NbPt4 (space group Imma) was studied in r2SCAN, where its unit cell volume (20 atoms) equals 318.6 Å³. CoPt2Ni3Si6 (space group P4mm) was studied in PBEsol, where its unit cell volume (Z = 1) equals 148.8 Å³ and its volume per atom equals 12.40 Å³. Within r2SCAN, ScZr$_5$O$_6$ (space group P-6) is found to have a unit cell volume (Z = 1) of 152.6 Å³. Within SevenNet-0 (machine-learned potential), MgRhF6 (space group P3) is found to have a unit cell volume of 328.3 Å³ and a number of atoms in the cell of 24. LiRa$_2$AtO$_6$ (space group Fm-3m) was studied in r2SCAN, where its unit cell volume equals 615.2 Å³ and its number of formula units Z equals 4. Within r2SCAN+rVV10, ScGaGe (space group Cmcm) is found to have a unit cell volume of 214.7 Å³ and a number of atoms in the cell of 12. Within PBEsol, AgAlS$_2$ (space group R-3m) is found to have a unit cell volume (hexagonal axes) of 231.1 Å³, a number of formula units Z of 3 and a volume per atom of 19.26 Å³. Within PBEsol, HfTa$_2$V$_3$C$_6$ (space group P4mm) is found to have a unit cell volume (12 atoms) of 122.2 Å³. Sc$_2$BN$_3$ (space group P-3m1) was studied in LDA, where its unit cell volume (Z = 1) equals 53.90 Å³. Within PET-MAD-S 1.6 (machine-learned potential), MoTa$_2$W$_3$ (space group Amm2) is found to have a unit cell volume of 198.3 Å³, a number of formula units Z of 2 and a volume per atom of 16.52 Å³. Within r2SCAN+U, SrMn(CO$_3$)$_2$ (space group P-1) is found to have a unit cell volume (20 atoms) of 239.0 Å³. AgVO$_2$(IO$_3$)$_2$ (space group Pccn) was studied in revPBE (remark: it relaxed far from the starting structure), where its unit cell volume (192 atoms) equals 3494 Å³. NaAuH$_2$ (space group R-3m) was studied in LDA (remark: doubtful: it relaxed to a cell whose proportions differ from the given one's by over 8%), where its unit cell volume (hexagonal axes, 12 atoms) equals 150.1 Å³. Within vdW-DF-C09, MoC (space group F-43m) is found to have a unit cell volume (8 atoms) of 101.6 Å³ and a volume per atom of 12.70 Å³. Lu$_4$TeS$_5$ (space group Pm) was studied in r2SCAN, where its unit cell volume equals 254.4 Å³, its number of formula units Z equals 1 and its volume per atom equals 25.44 Å³. Within PBEsol, SrPbBr$_4$ (space group P4/mmm) is found to have a unit cell volume (6 atoms) of 193.6 Å³. Within PBEsol, Hf$_2$TlC (space group P6$_3$/mmc) is found to have a unit cell volume (Z = 2) of 139.3 Å³. Within Stillinger-Weber (force field), Cd$_3$HgS$_4$ (space group Cm) is found to have a unit cell volume (16 atoms) of 398.6 Å³ and a volume per atom of 24.91 Å³. Within r2SCAN+D3, Ruddlesden–Popper Sr$_3$Ti$_2$O$_7$ is found to have a unit cell volume of 306.7 Å³, a number of formula units Z of 2 and a volume per atom of 12.78 Å³. Within MACE-MPA-0 (machine-learned potential), K$_2$Hf$_2$BrCl$_5$ (space group Amm2) is found to have a unit cell volume of 574.2 Å³, a number of formula units Z of 2 and a volume per atom of 28.71 Å³. Hf$_3$TaS$_2$Te$_5$Se (space group Pm) was studied in rVV10, where its unit cell volume (Z = 1) equals 334.7 Å³. Within PET-OMat-S (machine-learned potential), fluorite-type AuIn$_2$ is found to have a unit cell volume of 293.7 Å³, a number of atoms in the cell of 12 and a volume per atom of 24.47 Å³. monoclinic SrC$_2$ was studied in PET-OMAD-S+D3(BJ) (machine-learned potential), where its unit cell volume (Z = 4) equals 216.6 Å³. Within r2SCAN+rVV10, Ga$_2$SiS$_5$ (space group R-3m) is found to have a unit cell volume (hexagonal axes, Z = 3) of 486.0 Å³. matlockite-type BiOI was studied in rev-vdW-DF2, where its unit cell volume equals 148.9 Å³, its number of formula units Z equals 2 and its volume per atom equals 24.81 Å³. K$_2$CoH$_7$ (space group Imm2) was studied in r2SCAN, where its unit cell volume equals 262.0 Å³, its number of atoms in the cell equals 20 and its volume per atom equals 13.10 Å³. GeSiCSn (space group P3m1) was studied in PBEsol, where its unit cell volume equals 73.38 Å³ and its number of atoms in the cell equals 4. Within r2SCAN, CaThRh$_4$ (space group F-43m) is found to have a unit cell volume (24 atoms) of 431.8 Å³. Within SCAN, Sc3PtGa2Al3 (space group P-62m) is found to have a unit cell volume (9 atoms) of 157.0 Å³. Al$_6$P$_2$As$_3$Sb (space group Cm) was studied in GFN1-xTB (tight binding), where its unit cell volume equals 527.3 Å³ and its number of formula units Z equals 2. CoNiP (space group P4/nmm) was studied in r2SCAN, where its unit cell volume equals 63.92 Å³, its number of formula units Z equals 2 and its volume per atom equals 10.65 Å³. Ca2LaRh (space group Pnma) was studied in r2SCAN, where its unit cell volume equals 502.2 Å³, its number of formula units Z equals 4 and its volume per atom equals 31.39 Å³.